Simulation summary

AcCl<sub>3</sub> (actinium chloride) in P6<sub>3</sub>/m, hexagonal, Cl<sub>i</sub> defect
functional: r2SCAN+rVV10 with HSE06 band edges
remark: further charges may be stable
(+1/0) level relative to the valence band maximum: 1.88 eV
(+1/0) level's depth below the conduction band minimum: 4.49 eV
(0/-1) level relative to the valence band maximum: 3.17 eV
(0/-1) level's depth below the conduction band minimum: 3.20 eV

Cd<sub>3</sub>O<sub>2</sub>S in Cc, monoclinic, N<sub>O</sub> defect, site 4a at 0.41 0.26 0.64
functional: HSE06
remark: further charges may be stable
(+1/0) level relative to the valence band maximum: 0.03 eV
(+1/0) level's depth below the conduction band minimum: 1.11 eV

K<sub>2</sub>Ca<sub>6</sub>Si<sub>4</sub>O<sub>15</sub> in P2/c, monoclinic, V<sub>K</sub> defect
functional: r2SCAN with HSE06 band edges
remark: further charges may be stable
(0/-1) level relative to the valence band maximum: 1.51 eV
(0/-1) level's depth below the conduction band minimum: 5.14 eV

K<sub>2</sub>LiGaF<sub>6</sub> in Fm-3m, cubic, V<sub>F</sub> defect
functional: HSE06
(+1/0) level relative to the valence band maximum: 6.36 eV
(+1/0) level's depth below the conduction band minimum: 2.67 eV
(0/-1) level relative to the valence band maximum: 6.62 eV
(0/-1) level's depth below the conduction band minimum: 2.41 eV

Bi<sub>4</sub>Ta<sub>2</sub>O<sub>11</sub> in P-1, triclinic, Ti<sub>Ta</sub> defect, site 2i at 0.42 0.7 0.69
functional: r2SCAN with HSE06 band edges
(-1/-2) level relative to the valence band maximum: 3.57 eV
(-1/-2) level's depth below the conduction band minimum: 0.48 eV

Cu<sub>2</sub>CdGeTe<sub>2</sub>Se<sub>2</sub> in Fmm2, orthorhombic, N<sub>Se</sub> defect
functional: r2SCAN+rVV10 with HSE06 band edges
(0/-1) level relative to the valence band maximum: 0.03 eV
(0/-1) level's depth below the conduction band minimum: 0.58 eV

Ba<sub>2</sub>SrWO<sub>6</sub> in R-3, rhombohedral, K<sub>Ba</sub> defect
functional: DD-RSH-CAM
remark: further charges may be stable
(+1/-1) level relative to the valence band maximum: 2.05 eV
(+1/-1) level's depth below the conduction band minimum: 3.69 eV

alpha-alumina in R-3c, rhombohedral, O<sub>i</sub>–Ga<sub>Al</sub> pair
functional: r2SCAN
remark: the host may rearrange around Ga_Al–O_i(+2)
(+2/+1) level relative to the valence band maximum: -0.34 eV

Cs<sub>2</sub>UO<sub>2</sub>(P<sub>2</sub>O<sub>7</sub>) in Pmmn, orthorhombic, H<sub>i</sub> defect
functional: r2SCAN with HSE06 band edges
(+1/0) level relative to the valence band maximum: 2.95 eV
(+1/0) level's depth below the conduction band minimum: 1.41 eV

KPt<sub>2</sub>S<sub>3</sub> in R-3m, rhombohedral, H<sub>i</sub> defect
functional: DD-RSH-CAM
(+1/0) level relative to the valence band maximum: 0.71 eV
(+1/0) level's depth below the conduction band minimum: 1.80 eV
(0/-1) level relative to the valence band maximum: 1.82 eV
(0/-1) level's depth below the conduction band minimum: 0.68 eV

GeSb<sub>4</sub>S<sub>7</sub> in P2<sub>1</sub>/m, monoclinic, Ni<sub>Ge</sub> defect
functional: r2SCAN+rVV10 with HSE06 band edges
remark: further charges may be stable
(+1/0) level relative to the valence band maximum: 0.01 eV
(+1/0) level's depth below the conduction band minimum: 1.62 eV
(0/-1) level relative to the valence band maximum: 1.02 eV
(0/-1) level's depth below the conduction band minimum: 0.61 eV
(-1/-2) level relative to the valence band maximum: 1.20 eV
(-1/-2) level's depth below the conduction band minimum: 0.43 eV

Sr<sub>2</sub>AlNbO<sub>6</sub> (strontium aluminum niobate) in Fm-3m, cubic, H<sub>i</sub> defect
functional: HSE06
remark: further charges may be stable
(+1/-1) level relative to the valence band maximum: 3.83 eV
(+1/-1) level's depth below the conduction band minimum: 0.69 eV

AcSF in P4/nmm, tetragonal, S<sub>i</sub> defect
functional: r2SCAN with HSE06 band edges
remark: further charges may be stable
(+2/0) level relative to the valence band maximum: 0.92 eV
(+2/0) level's depth below the conduction band minimum: 2.00 eV

α-cuprous aluminum tetrachloride, Al<sub>Cu</sub> defect
functional: r2SCAN with HSE06 band edges
remark: further charges may be stable
(+2/+1) level relative to the valence band maximum: 1.69 eV
(+2/+1) level's depth below the conduction band minimum: 2.80 eV
(+1/0) level relative to the valence band maximum: 1.72 eV
(+1/0) level's depth below the conduction band minimum: 2.78 eV

CdZn<sub>7</sub>Se<sub>8</sub> in F-43m, cubic, N<sub>Se</sub> defect, site 16e at 0.87 0.87 0.87
functional: HSE06
(0/-1) level relative to the valence band maximum: 0.12 eV
(0/-1) level's depth below the conduction band minimum: 2.09 eV

Cu<sub>2</sub>CdSnTe<sub>2</sub>S<sub>2</sub> in Fmm2, orthorhombic, N<sub>Te</sub> defect
functional: r2SCAN+rVV10 with HSE06 band edges
(0/-1) level relative to the valence band maximum: 0.03 eV
(0/-1) level's depth below the conduction band minimum: 0.53 eV

Ca<sub>3</sub>Cu<sub>2</sub>Zn<sub>2</sub>As<sub>4</sub> in P-3m1, trigonal, Cu<sub>Zn</sub> defect
functional: r2SCAN with HSE06 band edges
remark: Its formation energy is below zero at every Fermi level, so either the crystal takes up this defect in bulk, or a competing phase that would limit it isn't listed
(0/-1) level relative to the valence band maximum: 0.01 eV
(0/-1) level's depth below the conduction band minimum: 0.66 eV

zinc-blende gallium nitride in F-43m, cubic, P<sub>N</sub> defect
functional: HSE06
(+1/0) level relative to the valence band maximum: 0.48 eV
(+1/0) level's depth below the conduction band minimum: 2.53 eV

Tl<sub>2</sub>TeO<sub>3</sub> (thallium tellurite) in P2<sub>1</sub>/c, monoclinic, H<sub>i</sub> defect
functional: r2SCAN+rVV10 with HSE06 band edges
(+1/-1) level relative to the valence band maximum: 2.41 eV
(+1/-1) level's depth below the conduction band minimum: 0.69 eV

Na<sub>14</sub>Cd<sub>2</sub>O<sub>9</sub> in P-3, trigonal, Cd<sub>Na</sub> defect, site 6g at 0.04 0.36 0.09
functional: r2SCAN with HSE06 band edges
(+1/0) level relative to the valence band maximum: 2.79 eV
(+1/0) level's depth below the conduction band minimum: 0.09 eV

2H-molybdenum diselenide in P6<sub>3</sub>/mmc, hexagonal, As<sub>Se</sub> defect
functional: r2SCAN+rVV10 with HSE06 band edges
remark: The perfect crystal gains by a distortion that a defect or a carrier set off in another calculation, so it is probably unstable at 0 K, and these numbers are for the undistorted form
(0/-1) level relative to the valence band maximum: 0.10 eV
(0/-1) level's depth below the conduction band minimum: 1.38 eV

HfI4 in C2/c, Ta on Hf's site
functional: r2SCAN+rVV10 with HSE06 band edges
(+1/0) level relative to the valence band maximum: 1.35 eV
(+1/0) level's depth below the conduction band minimum: 1.51 eV
(0/-1) level relative to the valence band maximum: 2.38 eV
(0/-1) level's depth below the conduction band minimum: 0.49 eV

SrLaInO4 in Pca21, In vacancy
functional: HSE06
(+1/-1) level relative to the valence band maximum: 1.23 eV
(+1/-1) level's depth below the conduction band minimum: 3.08 eV
(-1/-3) level relative to the valence band maximum: 1.40 eV
(-1/-3) level's depth below the conduction band minimum: 2.91 eV

β-GaS in P63/mmc, interstitial H
functional: HSE06
(+1/-1) level relative to the valence band maximum: 1.32 eV
(+1/-1) level's depth below the conduction band minimum: 1.01 eV

wurtzite cadmium sulfide, V<sub>S</sub> defect
functional: HSE06
remark: further charges may be stable
(+2/0) level relative to the valence band maximum: 1.29 eV
(+2/0) level's depth below the conduction band minimum: 0.94 eV

zinc-blende BeS in F-43m, S vacancy
functional: HSE06
(+2/+1) level relative to the valence band maximum: 2.16 eV
(+2/+1) level's depth below the conduction band minimum: 1.93 eV
(+1/0) level relative to the valence band maximum: 2.30 eV
(+1/0) level's depth below the conduction band minimum: 1.80 eV

In<sub>3</sub>GaO<sub>6</sub> in R-3, rhombohedral, H<sub>i</sub> defect
functional: r2SCAN with HSE06 band edges
(+1/0) level relative to the valence band maximum: 2.97 eV
(+1/0) level's depth below the conduction band minimum: 0.02 eV

MgCdSe<sub>2</sub> in P-4m2, tetragonal, Al<sub>Mg</sub> defect
functional: r2SCAN+rVV10 with HSE06 band edges
remark: further charges may be stable
(+1/0) level relative to the valence band maximum: 2.46 eV
(+1/0) level's depth below the conduction band minimum: 0.04 eV

Ca3Al2Si3O12 in Ia-3d, Ca vacancy
functional: r2SCAN with HSE06 band edges
remark: further charges may be stable
(-1/-2) level relative to the valence band maximum: 2.47 eV
(-1/-2) level's depth below the conduction band minimum: 4.59 eV

NaCdAs in Pnma, orthorhombic, Cd<sub>i</sub> defect
functional: HSE06
remark: further charges may be stable
(+2/+1) level relative to the valence band maximum: 0.23 eV
(+2/+1) level's depth below the conduction band minimum: 0.00 eV
(+1/0) level relative to the valence band maximum: 0.23 eV
(+1/0) level's depth below the conduction band minimum: 0.00 eV

Ag2CdSiTe2Se2 in C2, F on Te's site
functional: r2SCAN+rVV10 with HSE06 band edges
(+1/0) level relative to the valence band maximum: 1.31 eV
(+1/0) level's depth below the conduction band minimum: 0.01 eV

La2SnS5 in Pbam, interstitial H
functional: DD-RSH-CAM
(+1/0) level relative to the valence band maximum: 0.64 eV
(+1/0) level's depth below the conduction band minimum: 0.00 eV